First-principles data

Q: What does r2SCAN+rVV10 give for Ag2As2V (space group C2/m, monoclinic) (remark: the magnetic order is undecided)?
A: The total spin moment is 1.17 μB per formula unit.

Task: estimate the PBEsol result for B2 CoFe.
Answer: net moment 4.48 μB/formula unit

Q: What does rev-vdW-DF2 give for Cl2HLi (space group P63/mmc, hexagonal)?
A: The magnetic moment is 0.00 μB per formula unit.

Task: estimate the r2SCAN result for EuIr5 (space group P6/mmm, hexagonal).
Answer: total spin moment per formula unit 5.48 μB

Q: What does PBE give for BaAu2Be2 (space group I4/mmm)?
A: The magnetic moment is 0.00 μB/formula unit.

Q: What does r2SCAN give for Ge2NiPd (space group P21/m, monoclinic)?
A: The magnetic moment is 0.00 μB per formula unit.

Task: estimate the LDA result for Sc2MnFeSi2 (space group P-4m2) (remark: another spin order may be lower).
Answer: magnetic moment per formula unit 2.83 μB

Task: estimate the r2SCAN result for Hf3Mo (space group Fm-3m, cubic).
Answer: total spin moment per formula unit 1.0 μB

Q: What does r2SCAN+rVV10 give for CaHSi (space group Cmcm, orthorhombic)?
A: The net magnetic moment is 0.00 μB per formula unit.

Task: estimate the PBE result for U4Pt2C3 (space group P4/mmm).
Answer: total spin moment per formula unit 5.80 μB

Task: estimate the PBEsol result for MnCo3B2 (space group Fmm2).
Answer: magnetic moment 5.10 μB/formula unit

Q: What does HSE06 give for K2HfO3 (space group Pnma)?
A: The net moment per formula unit is 0.00 μB.

Task: estimate the r2SCAN+U result for Tutton salt Cs2Cr(SO4)2·6H2O.
Answer: net moment 4.00 μB/formula unit

Task: estimate the r2SCAN+rVV10 result for ZrNI (space group C2/c).
Answer: total spin moment per formula unit 0.00 μB

Task: estimate the r2SCAN+U result for Ba4SrFeSb2O12 (space group Fmm2) (remark: the magnetic order is undecided).
Answer: magnetic moment 0.00 μB/formula unit

Q: What does r2SCAN give for HfOs4Sc2Ta (space group P4/mmm, tetragonal)?
A: The total magnetic moment is 0.00 μB per formula unit.

Q: What does r2SCAN give for huntite-type Al3B4LuO12?
A: The M_tot per f.u. is 0.00 μ_B.

Task: estimate the rev-vdW-DF2 result for WVSeTe3 (space group P3m1) (remark: another spin order may be lower).
Answer: total spin moment per formula unit 0.78 μB

Q: What does r2SCAN give for Cr3GeN (space group P-421m, tetragonal)?
A: The net magnetic moment is 0.00 μB/formula unit.

Q: What does rev-vdW-DF2 give for V2Sn3S2Se8 (space group P3m1) (remark: another spin order may be lower)?
A: The magnetic moment is 2.25 μB per formula unit.

Q: What does r2SCAN give for TaP (space group P-6m2)?
A: The magnetic moment is 0.00 μB/formula unit.

Task: estimate the optB86b-vdW+U+SOC result for Na2O3U (space group C2/m, monoclinic).
Answer: total magnetic moment 1.71 μB per formula unit

Task: estimate the r2SCAN result for CuFe3Ta2 (space group P63/mmc, hexagonal).
Answer: net moment 0.00 μB/formula unit

Task: estimate the SCAN result for scacchite (manganous chloride) (remark: in its own antiferromagnetic order).
Answer: magnetic moment per formula unit 0.00 μB

Task: estimate the r2SCAN result for AlPdRh2Si2 (space group P212121, orthorhombic).
Answer: total spin moment 0.00 μB per formula unit

Task: estimate the r2SCAN result for L10 NiPt (space group P4/mmm, tetragonal).
Answer: net magnetic moment 1.29 μB/formula unit

Task: estimate the r2SCAN+rVV10 result for Sr3Mg4Ge4 (space group Immm).
Answer: magnetic moment 0.00 μB per formula unit

Task: estimate the r2SCAN result for DyO4Pa (space group P4/mmm, tetragonal) (remark: 4f moments left out).
Answer: total spin moment 0.00 μB per formula unit

Q: What does r2SCAN+rVV10 give for AgO4Tl2V (space group P21/m, monoclinic)?
A: The magnetic moment is 0.00 μB/formula unit.

Q: What does WC give for AsCo2GeY (space group Fmm2, orthorhombic) (remark: another spin order may be lower)?
A: The magnetic moment is 1.30 μB per formula unit.

Q: What does r2SCAN give for F4Fr2Yb (space group I4/mmm, tetragonal)?
A: The magnetic moment is 0.1 μB/formula unit.

Task: estimate the r2SCAN result for HfNi6Si4 (space group P-6m2, hexagonal).
Answer: total magnetic moment per formula unit 0.00 μB